Computed values

Ba2O6SrU (P21/c) by r²SCAN => 5p-projected electron count per Ba site in the occupied bands 5.9, occupied Ba 5p band center relative to the valence band maximum -10.69 eV, 6d-projected electron count per U site in the occupied bands 1.8, occupied U 6d band center relative to the valence band maximum -2.64 eV, 5f-projected electron count per U site in the occupied bands 2.5, occupied U 5f band center relative to the valence band maximum -1.50 eV
TiNi6In (P-6m2) by r²SCAN => 5p-projected electron count per In site in the occupied bands 2.7, normalized first moment of the occupied In 5p projected density of states about EF -4.08 eV
Bi3CuY5 (P-62m) by r2SCAN+rVV10 => 6p-projected electron count per Bi site in the occupied bands 3.7, normalized first moment of the occupied Bi 6p projected density of states about EF -3.10 eV
AgPd3Pt2 (P4/mmm) by r²SCAN => 4d-projected electron count per Pd site in the occupied bands 9.3, normalized first moment of the occupied Pd 4d projected density of states about EF -2.52 eV, 5d-projected electron count per Pt site in the occupied bands 8.9, normalized first moment of the occupied Pt 5d projected density of states about EF -3.06 eV, 4d-projected electron count per Ag site in the occupied bands 9.8, normalized first moment of the occupied Ag 4d projected density of states about EF -4.28 eV
CsKSSiTe2 (P-1) by r2SCAN+rVV10 => 5p-projected electron count per Cs site in the occupied bands 6.0, occupied Cs 5p band center relative to the valence band maximum -8.15 eV, 3p-projected electron count per K site in the occupied bands 6.0, occupied K 3p band center relative to the valence band maximum -13.64 eV, 3p-projected electron count per Si site in the occupied bands 2.3, 5s-projected electron count per Te site in the occupied bands 1.8
BaFeSi3 (I4mm) by r²SCAN => 5p-projected electron count per Ba site in the occupied bands 5.9, normalized first moment of the occupied Ba 5p projected density of states about EF -13.03 eV, 3d-projected electron count per Fe site in the occupied bands 6.9, normalized first moment of the occupied Fe 3d projected density of states about EF -2.08 eV, 3p-projected electron count per Si site in the occupied bands 3.0, normalized first moment of the occupied Si 3p projected density of states about EF -3.25 eV
AlVZr (P4mm) by r²SCAN => 4d-projected electron count per Zr site in the occupied bands 3.2, normalized first moment of the occupied Zr 4d projected density of states about EF -1.80 eV, 3d-projected electron count per V site in the occupied bands 4.0, normalized first moment of the occupied V 3d projected density of states about EF -1.35 eV, 3p-projected electron count per Al site in the occupied bands 2.3, normalized first moment of the occupied Al 3p projected density of states about EF -2.72 eV
F2ITl3 (P21/m) by r2SCAN+rVV10 => 6s-projected electron count per Tl site in the occupied bands 1.8, occupied Tl 6s band center relative to the valence band maximum -3.44 eV, 6p-projected electron count per Tl site in the occupied bands 0.8, occupied Tl 6p band center relative to the valence band maximum -3.24 eV, 5p-projected electron count per I site in the occupied bands 5.2, occupied I 5p band center relative to the valence band maximum -1.18 eV
AgLa4Rh (F-43m) by r²SCAN => 5d-projected electron count per La site in the occupied bands 2.2, normalized first moment of the occupied La 5d projected density of states about EF -1.44 eV, 4f-projected electron count per La site in the occupied bands 0.1, normalized first moment of the occupied La 4f projected density of states about EF -1.52 eV, 4d-projected electron count per Rh site in the occupied bands 8.3, normalized first moment of the occupied Rh 4d projected density of states about EF -2.74 eV
CHfN3Ti3 (Pm-3m) by r²SCAN => 2p-projected electron count per N site in the occupied bands 4.2, normalized first moment of the occupied N 2p projected density of states about EF -5.45 eV
AsMo5V6 (Immm) by r²SCAN => 3d-projected electron count per V site in the occupied bands 3.9, normalized first moment of the occupied V 3d projected density of states about EF -1.85 eV, 4d-projected electron count per Mo site in the occupied bands 5.4, normalized first moment of the occupied Mo 4d projected density of states about EF -2.35 eV, 4s-projected electron count per As site in the occupied bands 1.6, normalized first moment of the occupied As 4s projected density of states about EF -12.63 eV
AgPdInF6 (P42nm) by r²SCAN => 5p-projected electron count per In site in the occupied bands 0.5, occupied In 5p band center relative to the valence band maximum -5.33 eV, 2p-projected electron count per F site in the occupied bands 5.6, occupied F 2p band center relative to the valence band maximum -4.41 eV